Computed values

Compound; Symmetry; Functional; Remark; Result
MgAl2O4 spinel; Fd-3m; r2SCAN; -; "cell volume V 528.4 Å³; number of formula units Z 8"
RaAg2SnSe4; I222; HSE06; -; cell volume V (16 atoms) 479.6 Å³
Cd4ZnO5; I4/m; PBE; -; "cell volume V 260.2 Å³; number of atoms in the cell 20"
PdAgO2; Pmna; r2SCAN; -; cell volume V (Z = 2) 107.8 Å³
K2VO2(AsO4); Pmc21; r2SCAN; -; cell volume V (20 atoms) 309.4 Å³
V11Ir; Immm; optPBE-vdW; -; cell volume V (24 atoms) 323.0 Å³
Bi2NiS5; P-1; r2SCAN+rVV10; -; "cell volume V 1459 Å³; number of atoms in the cell 64"
Mn3Ge; Fm-3m; r2SCAN; doubtful: the cells may be in different spin or electronic states, so their differences needn't come from the stated change; cell volume V (Z = 4) 206.3 Å³
LuVS4; I41/amd; vdW-DF-C09; -; "cell volume V 541.1 Å³; number of formula units Z 4"
ScGaN2; C2; PBE; -; "cell volume V 256.5 Å³; number of formula units Z 6"
GaAlO3; R-3c; MACE-MPA-0+D3(BJ) (machine-learned potential); -; "cell volume V (hexagonal axes) 278.6 Å³; number of atoms in the cell 30"
TaV3Zn2C2; P3m1; r2SCAN; -; "cell volume V 99.94 Å³; number of atoms in the cell 8"
InTi4N3; R-3m; r2SCAN; -; "cell volume V (hexagonal axes, Z = 3) 284.2 Å³; volume per atom 11.84 Å³"
Rh2GeS5; P-1; r2SCAN; -; "cell volume V 292.6 Å³; number of formula units Z 2; volume per atom 18.29 Å³"
MgZnSSe; Pmm2; PBEsol; -; "cell volume V 89.87 Å³; number of formula units Z 1"
Y2Ti3MnAl4C2; Fmmm; r2SCAN+rVV10; not the ground state; cell volume V (Z = 4) 802.7 Å³
strontium carbonate; Ama2; PBEsol; -; "cell volume V (Z = 4) 280.6 Å³; volume per atom 14.03 Å³"
Co2NiMgN; P4/mmm; PBEsol; -; cell volume V (5 atoms) 52.22 Å³
LaAg; Pm-3m; MACE-MPA-0 (machine-learned potential); -; "cell volume V 56.27 Å³; number of formula units Z 1"
Mg2EuCo9; P63/mmc; PBE+U; -; "cell volume V 331.4 Å³; number of formula units Z 2"
Cr5Si3; I4/mcm; r2SCAN; -; "cell volume V 390.1 Å³; number of formula units Z 4"
Ba2IrAuN; P4/mmm; r2SCAN+rVV10; -; "cell volume V 123.2 Å³; number of atoms in the cell 5"
C2N2O; Cmce; HSE06+D3; doubtful: two programs disagree under rVV10; cell volume V (Z = 8) 717.0 Å³
LiAl3P2Te2; P-4m2; r2SCAN+rVV10; -; "cell volume V 195.4 Å³; number of atoms in the cell 8; volume per atom 24.42 Å³"
nickel monosilicide; Pmmn; PET-OMat-S (machine-learned potential); -; cell volume V (4 atoms) 46.27 Å³
Hg2Zn7CdS4Se6; Cm; PET-OMAD-S (machine-learned potential); -; "cell volume V 912.3 Å³; number of formula units Z 2"
AlIn2N2Sb; Cm; HSE06; -; "cell volume V 222.2 Å³; number of formula units Z 2"
Cu2Hg2SiSe5; P21; r2SCAN+rVV10; -; "cell volume V 467.8 Å³; number of formula units Z 2"
KCr2F7; Imma; r2SCAN+U; -; "cell volume V 566.0 Å³; number of formula units Z 4; volume per atom 14.15 Å³"
Ag4TeO5; I4/m; r2SCAN; -; "cell volume V 275.0 Å³; number of formula units Z 2"
NbCo2Al; P4/mmm; SevenNet-0 (machine-learned potential); -; "cell volume V 52.45 Å³; number of atoms in the cell 4; volume per atom 13.11 Å³"
Zr3Mg2; R-3m; r2SCAN; -; cell volume V (hexagonal axes, Z = 3) 335.1 Å³